Calculated properties

r2SCAN+rVV10 gives Pt5CuAs in P4/mmm a cell volume (Z = 1) of 107.4 Å³ and a volume per atom of 15.34 Å³. r²SCAN gives Ca3ScAg4 in P4/mmm a unit-cell volume (Z = 1) of 188.8 Å³. r²SCAN predicts that Ca2LuNbO6 in P21/c has a cell volume (20 atoms) of 255.6 Å³. r²SCAN gives YGeTe3 in P21/m a unit-cell volume of 331.6 Å³, a number of formula units Z of 2 and a volume per atom of 33.16 Å³.